Formula	Symmetry	System	Functional	Bulk modulus [GPa]	experimental value
CaHgO₂	R3̄m, #166	-	r2SCAN	77	-
Nd₃O₇Ta	Cmc2₁, #36	-	r2SCAN	128	-
AsBSnTi₆	P6̄, #174	no spin	r2SCAN	143	-
ReRh₉V₂	R3m, #160	-	r2SCAN	293	-
ScAu4	I4/m	-	PET-OMAD-S (machine-learned potential)	142	-
B₂CoOsW₂	Pmc2₁, #26	-	r2SCAN	353	-
MoWGe2Si2	Amm2	1 + 1 superlattice	PET-OMat-S (machine-learned potential)	181	-
rock-salt CaS	Fm-3m	+0.8% biaxial strain in the (001) plane	PBEsol	58	unstrained CaS (Fm-3m): bulk modulus = 64 GPa
LaTaO4	Cmc21	-	r²SCAN+rVV10	147	-
HfPd₄Sn₂Tm	R3̄m, #166	-	PBE	121	-
CsCl-type nickel monoaluminide	-	-	LDA	187	bulk modulus = 166 GPa
Li2RhAl	F-43m	-	PBEsol	88	-
C₂GeTa	R3m, #160	-	PBEsol	181	-
CaPtSi₂Zn₄	P4/mmm, #123	-	r2SCAN	87	-
As₂In₃P	Imm2, #44	-	PET-OMat-S (machine-learned potential)	51	-
HNPb₂	R3̄m, #166	-	PET-OMAD-S (machine-learned potential)	53	-